DFT results

I-42d CuGaS2(110)/C2/m As2Te3(001) heterojunction by r²SCAN+rVV10 with HSE06 band edges → valence band lineup (CuGaS2 measured from As2Te3) -0.566 eV, conduction band lineup (CuGaS2 measured from As2Te3) 0.952 eV
SrTeO3·H2O (P21/c) by r²SCAN+rVV10 → one-dimensional rms displacement of Sr atoms at 0 K 0.042 Å, one-dimensional rms displacement of H atoms at 0 K 0.130 Å, one-dimensional rms displacement of Te atoms at 0 K 0.037 Å, one-dimensional rms displacement of O atoms at 0 K 0.069 Å